Calculations on a random alloy of LuNb0.65Ta0.35O4 in C2/c with r2SCAN yield an energy of mixing of 0.3 meV atom⁻¹, an interaction parameter Ω of 0.008 eV per shared site, a ρ_calc of 8.47 g/cm3 and a deviation from Vegard's law, (V − V_Vegard)/V_Vegard of 0.0 %.
With PBEsol+DMFT, we obtain for NaFeAlH6 in P312 (-1.5% biaxial strain in the (0001) plane) a largest screened d-shell local moment in the paramagnetic phase of 0.058 μB and a maximum instantaneous local moment of a d shell of 1.294 μB.
Calculations on amorphous Al59Si33Sr8 oxide with r2SCAN+rVV10 (remark: a learned potential made the glass) yield a 300 K min. thermal conductivity (Cahill-Pohl) of 1.2 W/m·K, a Cahill–Pohl κ_min in the high-temperature limit of 1.5 W/m·K, a longitudinal wave velocity of 6.64 km/s and a shear wave speed of 3.64 km/s.
Calculations on iodine incorporated on the sulfur sublattice (I_{S}) in molybdenite (MoS2) in P6_3/mmc, no. 194 with HSE06 yield an emission FWHM at 300 K for hole capture in charge state 0 of 0.18 eV.
Calculations on ordered In0.6Al0.4P0.6As0.4 in Imm2, no. 44 ((001) biaxial strain, ε = -1%) with r2SCANh yield a theoretical E_g of 1.8 eV.
Calculations on Nb6O13 in C2/m, no. 12 with r2SCAN (remark: metallic, and in good metals electrons carry most of the heat) yield a B/G ratio of 3.21, a longitudinal wave velocity of 7.12 km/s, a sound velocity v_T (shear mode) of 3.34 km/s, a mean sound velocity v_m of 3.76 km/s, a Θ_D of 469 K and a glass limit of κ_lat of 1.3 W/m·K.
With r2SCAN, we obtain for AlGeMn4 in Pmc2_1, no. 26 a Mn 3d partial density of states at the Fermi level per eV per Mn atom of 0.78, an Al 3p partial density of states at the Fermi level per eV per Al atom of 0.22, a Ge 4s partial density of states at the Fermi level per eV per Ge atom of 0.037 and a Ge 4p partial density of states at the Fermi level per eV per Ge atom of 0.25.
With HSE06, we obtain for the (011) face of B6Ge2O16Sr3 in P-1, no. 2 (top layer O, then SrO, from the bulk band edges) a surface electron affinity (EA) of 1.3 eV.